Simulation summary

When intermetallic V₄Pt (space group #166) is calculated with MS1, the volume of the conventional unit cell (hexagonal axes, 15 atoms) is 201.5 Å³.
We ran DFT-HSE06 on the gold cadmium gallium telluride AuCdGaTe₃ (space group #1) and found that its unit cell volume (Z = 1) is 190.2 Å³.
We ran PET-OMat-S (machine-learned potential) on the sodium rhodium oxide NaRhO₂ (space group #227) and found that its conventional cell volume is 709.5 Å³ and its number of formula units Z is 16.
When MoNbCN (space group #160) is calculated with TM, the unit cell volume (hexagonal axes) is 128.7 Å³ and the number of atoms in the cell is 12.